## calcium orthotellurate (Ca3TeO6) (R-3, rhombohedral)
r²SCAN+rVV10 results
cell volume (hexagonal axes): 833.4 Å³
number of atoms in the cell: 60

## CoNiGe2 (Pmn21)
CHGNet 0.3.0 (machine-learned potential) results
unit cell volume: 107.5 Å³
number of formula units Z: 2

## B2 FeCo (Pm-3m, cubic)
optB88-vdW results
conventional cell volume: 22.72 Å³
number of atoms in the cell: 2
volume per atom: 11.36 Å³

## SnIn2Au6 (C2/m, monoclinic)
MACE-MPA-0 (machine-learned potential) results
cell volume V: 364.5 Å³
number of atoms in the cell: 18
volume per atom: 20.25 Å³

## PdNb2 (C2/m, monoclinic)
N12 results
unit cell volume: 99.24 Å³
number of formula units Z: 2

## Au6SnSb (Fm-3m)
TPSS results
unit-cell volume: 612.3 Å³
number of atoms in the cell: 32
volume per atom: 19.13 Å³

## ErSiO (R-3m, rhombohedral)
r²SCAN+rVV10 results
volume of the unit cell (hexagonal axes): 297.7 Å³
number of atoms in the cell: 18

## Cu3Si2 (R-3m, rhombohedral)
WC results
conventional cell volume (hexagonal axes): 183.2 Å³
number of formula units Z: 3

## NiSc2Sb (Amm2, orthorhombic)
r²SCAN+rVV10 results
unit cell volume: 159.0 Å³
number of formula units Z: 2

## CuSmS2 (P21/c, monoclinic)
r2SCAN results
cell volume: 309.8 Å³
number of formula units Z: 4

## Hf2ZnC (P63/mmc)
HSE06 results
unit-cell volume: 132.5 Å³
number of atoms in the cell: 8
volume per atom: 16.56 Å³

## KSrSb (P63/mmc)
r2SCAN results
unit cell volume (Z = 2): 212.4 Å³
volume per atom: 35.40 Å³